Ac3Mg2TaO9 [P-3m1] / DFT-r2SCAN / valence-band separation Ev1 − Ev2: 0.00 eV
C4H6N2O4S [P-1, no. 2] / r²SCAN+rVV10 / valence-band separation Ev1 − Ev2: 0.00 eV